DFT results

Ca3PbGa4O10 [P1] was studied in r2SCAN, where its orientationally averaged effective hole mass (harmonic average) equals 1.385 mₑ, its polycrystalline shear modulus in the Voigt-Reuss-Hill approximation equals 60.96 GPa, its Hill Young's modulus EH equals 159.6 GPa, its maximum zone-centre vibrational frequency of the computational cell equals 729.1 cm-1, its polycrystalline Poisson's ratio ν (Hill average) equals 0.309 and its longitudinal wave velocity of the polycrystalline aggregate equals 6.236 km/s.

Within PBEsol, rhombohedral RbBiIn₂I₆ [#146] is found to have an orientationally averaged effective hole mass (harmonic average) of 0.612 mₑ, an elastic constant C11 of 11.00 GPa, an elastic constant C12 of 10.63 GPa, an elastic constant C13 of 10.68 GPa and an elastic constant C33 of 15.19 GPa.

CsAlSbH [R3m] was studied in PBEsol (remark: doubtful), where its orientationally averaged effective hole mass (harmonic average) equals 0.274 mₑ.

tetragonal Ra₂MgF₆ [#139] was studied in OFR2 (remark: doubtful), where its orientationally averaged effective hole mass (harmonic average) equals 3.211 mₑ.

Within r²SCAN+D3(BJ), tetragonal Mg₃CdAt₈ [#121] (remark: doubtful) is found to have an orientationally averaged effective hole mass (harmonic average) of 1.314 mₑ.

Within optB88-vdW, hexagonal W₂MoSe₆ [#187] (at 1 GPa) is found to have an orientationally averaged effective hole mass (harmonic average) of 0.908 mₑ.

Within LDA, triclinic Mg₄Hg₂Te₃S₃ [#1] is found to have an orientationally averaged effective hole mass (harmonic average) of 0.348 mₑ.

ZnCd3SSe2Te [Cm] was studied in r2SCAN, where its orientationally averaged effective hole mass (harmonic average) equals 0.272 mₑ and its alloy formation enthalpy from the Cm parent compounds Zn₄SSe₂Te and Cd₄SSe₂Te equals 14.82 meV atom⁻¹.

zircon-type LuVO₄ [#141] (+1% uniaxial strain along [110], other dimensions held) was studied in PBEsol (remark: doubtful), where its orientationally averaged effective hole mass (harmonic average) equals 6.655 mₑ.

LaGaN2 [P3121] was studied in TASK, where its orientationally averaged effective hole mass (harmonic average) equals 1.196 mₑ.

Hf2CN4 [P-3m1] (+2% biaxial strain in the (0001) plane) was studied in LDA (remark: doubtful), where its orientationally averaged effective hole mass (harmonic average) equals 1.158 mₑ.

Within r²SCAN-L, BaAl4O7 [P63/m] (remark: doubtful) is found to have an orientationally averaged effective hole mass (harmonic average) of 3.858 mₑ.